Simulation summary

| Formula | Space group | Theory | High-frequency dielectric constant | Real part of the refractive index | Linear birefringence | sub-bandgap reflectance | Electronic polarizability volume [Å³ per formula unit] |
|---|---|---|---|---|---|---|---|
| BaNd₂PtO₅ | No. 127 | HSE06 | 4.80 | 2.19 | 0.063 | 0.139 | 18.2 |
| Ba₃Fe₂O₆ | No. 139 | HSE06 | 4.41 | 2.10 | 0.137 | 0.126 | 21.9 |